| Crystal | Space group | Theory | Result |
|---|---|---|---|
| rhombohedral TiWC2 | No. 166 | r²SCAN | unit cell volume (hexagonal axes, Z = 3) 122.3 Å³ |
| Pd3Cu2 | C2/m | EAM (force field) | volume of the conventional unit cell (10 atoms) 138.3 Å³; volume per atom 13.83 Å³ |